Q: What does PET-OMAD-S (machine-learned potential) give for Ta$_{2}$TiSi$_{6}$ in C222?
A: The unit cell volume (Z = 2) is 254.8 Å³.

Q: What does r²SCAN+D3(BJ) give for C6Cl4O2 in P21/c?
A: The volume of the conventional unit cell (24 atoms) is 398.4 Å³.

Q: What does r²SCAN+rVV10 give for Pb4MgSe5 in I4/m?
A: The cell volume V (Z = 2) is 547.8 Å³.

Task: estimate the r²SCAN+rVV10 result for InSrCs$_{2}$Sb$_{2}$ in Ibam.
Answer: cell volume V 1016 Å³ and number of atoms in the cell 24

Task: estimate the PET-MAD-S 1.6 (machine-learned potential) result for Cd$_{5}$SnS$_{2}$Se$_{4}$ in C2/m.
Answer: unit cell volume (24 atoms) 545.4 Å³

Q: What does r²SCAN+rVV10 give for SrCaI4 in P2/m?
A: The volume of the conventional unit cell is 256.2 Å³ and the number of atoms in the cell is 6.

Q: What does r²SCAN give for ordered W$_{0.5}$Mo$_{0.5}$Ni$_{4}$ in P4/m?
A: The conventional cell volume (10 atoms) is 113.4 Å³.

Task: estimate the PW91 result for fcc Ir in Fm-3m.
Answer: unit cell volume (4 atoms) 57.95 Å³

Task: estimate the GGA-PBEsol result for cadmium hafnate (CdHfO$_{3}$) in C2/m (remark: doubtful).
Answer: volume of the unit cell (20 atoms) 271.4 Å³

Task: estimate the GGA-PBEsol result for Ba2AuAs in Fm-3m.
Answer: unit cell volume 485.0 Å³ and number of atoms in the cell 16

Q: What does GGA-PBE give for InAuCa in F-43m?
A: The unit cell volume (12 atoms) is 328.6 Å³.

Task: estimate the DFT-LDA result for SnB$_{2}$O$_{3}$F$_{2}$ in P31m.
Answer: conventional cell volume (Z = 1) 77.50 Å³ and volume per atom 9.688 Å³

Task: estimate the r²SCAN result for CaLiSb in P-62m.
Answer: unit-cell volume 226.0 Å³ and number of atoms in the cell 9

Task: estimate the GGA-PBEsol result for Sc6CP2 in P21/c.
Answer: volume of the conventional unit cell 322.7 Å³ and number of formula units Z 2

Q: What does AM05 give for rock-salt TaC in Fm-3m?
A: The unit cell volume (8 atoms) is 87.37 Å³ and the volume per atom is 10.92 Å³.

Q: What does HSE give for Ti$_{3}$TaC$_{2}$N$_{2}$ in I4/mmm?
A: The cell volume V (16 atoms) is 159.0 Å³.